Within r2SCAN+rVV10, orthorhombic IrPt2Zn5 (Pnma) is found to have a net magnetic moment of 0.00 μB per formula unit. NaMn7O12 (Im-3) was studied in r2SCAN+U, where its net magnetic moment equals 26.0 μB per formula unit. Within DFT (r2SCAN), orthorhombic HfTiTaNbCN3 (Pmmm) is found to have a net magnetic moment of 0.00 μB per formula unit. Within r2SCAN+rVV10, monoclinic AlNbMoO7 (P2_1) is found to have a net magnetic moment of 0.00 μB per formula unit. WMn4Ir (F-43m) was studied in DFT (r2SCAN), where its net magnetic moment equals 0.00 μB per formula unit. monoclinic MnFeIr6Al4 (C2/m) was studied in hybrid DFT (HSE06) (remark: another spin order may be lower), where its net magnetic moment equals 9.04 μB per formula unit. Within PBE+U, layered Li2MnO3 is found to have a net magnetic moment of 0.00 μB per formula unit. Within r2SCANh, orthorhombic Zn4Te3S (Pmc2_1) is found to have a net magnetic moment of 0.00 μB per formula unit. Within DFT (r2SCAN), Lu2CoNi3 (R-3m) (remark: another spin order may be lower) is found to have a net magnetic moment of 1.95 μB per formula unit. Within DFT (r2SCAN), cubic Sc3CSb (Pm-3m) is found to have a net magnetic moment of 0.00 μB per formula unit. rhombohedral InVO3 (R32) was studied in DFT (r2SCAN) (remark: another spin order may be lower), where its net magnetic moment equals 2.0 μB per formula unit. Within SOGGA, MnPt7Si2 (I4/mmm) (remark: other calculations of this phase find no net moment) is found to have a net magnetic moment of 4.21 μB per formula unit. Within r2SCAN+rVV10, tetragonal NdAgSe2 (P-42_1m) (remark: 4f moments left out) is found to have a net magnetic moment of 0.00 μB per formula unit. Within r2SCAN+rVV10, monoclinic CaI3(SCN) (P2_1) is found to have a net magnetic moment of 0.00 μB per formula unit. Within DFT (r2SCAN), monoclinic Hf2TaO5N (P2_1/c) is found to have a net magnetic moment of 0.00 μB per formula unit. Within DFT (r2SCAN), rhombohedral Ag2MoBr6 (R-3) is found to have a net magnetic moment of 2.00 μB per formula unit.